1. LiMgNaSe2 [P3m1]: PBEsol unit-cell volume (5 atoms) 109.7 Å³
2. AgInTe2 [I-42d]: PBEsol conventional cell volume (Z = 4) 528.2 Å³
3. Cd3LaP3 [Pnma]: r2SCAN volume of the conventional unit cell 647.9 Å³, number of formula units Z 4, volume per atom 23.14 Å³
4. GeNi3Si3Ti [Pm]: PBE unit-cell volume (8 atoms) 108.5 Å³, volume per atom 13.56 Å³
5. beta-Ga2O3 [C2/m]: revTPSS unit cell volume 214.8 Å³, number of formula units Z 4
6. CoFeGe2 [P21]: PBEsol conventional cell volume (8 atoms) 96.49 Å³
7. Ga4Se2Si [R3m]: PBE volume of the conventional unit cell (hexagonal axes) 509.9 Å³, number of atoms in the cell 21
8. In2Al2PAs3 [P3m1]: rev-vdW-DF2 unit-cell volume 202.4 Å³, number of formula units Z 1
9. As5GaIn4 [Imm2]: PET-OMAD-S (machine-learned potential) cell volume 541.9 Å³, number of atoms in the cell 20
10. A-site-ordered perovskite Cr4Cu3LaO12: r2SCAN+U volume of the conventional unit cell 392.4 Å³, number of formula units Z 2
11. Cu2ZnSnS4 [I-4]: r2SCANh volume of the conventional unit cell 317.0 Å³, number of formula units Z 2
12. NiZn2 [P4/mmm]: r2SCAN unit cell volume 43.71 Å³, number of formula units Z 1
13. BaGa2Se2Te2 [Cccm]: vdW-DF3-opt1 unit cell volume (Z = 4) 880.5 Å³
14. Hf2N3Ti [I4/mmm]: PET-OMat-S (machine-learned potential) unit cell volume 133.5 Å³, number of formula units Z 2, volume per atom 11.13 Å³
15. Ni7Ta6 [R-3m]: r2SCAN unit cell volume (hexagonal axes, 39 atoms) 532.0 Å³
16. Pb2Se2SnTe [P-3m1]: SevenNet-l3i5 (machine-learned potential) unit-cell volume 185.3 Å³, number of formula units Z 1
17. Au5ScY4 [P4/mmm]: SevenNet-l3i5 (machine-learned potential) unit cell volume 228.1 Å³, number of formula units Z 1
18. MgCuO2 [P21/m]: r2SCAN cell volume V (16 atoms) 157.3 Å³
19. GaH6Y [R-3m]: rVV10 unit cell volume (hexagonal axes, 24 atoms) 210.3 Å³
20. Ir5Se8Tl [C2/m]: r2SCAN+rVV10 conventional cell volume (Z = 2) 595.8 Å³
21. MoN2 [P63/mmc]: r2SCAN cell volume V 56.94 Å³, number of formula units Z 2
22. AsMn2Nb [Fm-3m]: PBE unit-cell volume (Z = 4) 207.8 Å³
23. S2Se2TaW [P3m1]: LDA unit cell volume 113.9 Å³, number of formula units Z 1
24. Ge3N5Y [P212121]: r2SCAN conventional cell volume (36 atoms) 461.2 Å³